Calculations on NbV2Se6 (C2/m) with r²SCAN+rVV10 yield a site moments (Nb) of 0.17 μB and a site moments (V) of 1.42 μB.
With r²SCAN+rVV10, we obtain for AgAlSeS (P1) a magnetic moment of 0.0 μB per atom.